Calculated properties

1. monoclinic HfO2 (P2_1/c), pair made of N at the O position and Lu at the Hf position: HSE06 metastable transition level above valence band (0/-1) 2.07 eV, metastable transition level below conduction band (0/-1) 3.62 eV, metastable transition level above valence band (-1/-2) 1.88 eV, metastable transition level below conduction band (-1/-2) 3.81 eV
2. beta-Ga2O3 (C2/m), Be on Ga's site next to a vacancy of O: r2SCAN metastable transition level above valence band (+1/0) 3.17 eV, metastable transition level above valence band (0/-1) 2.11 eV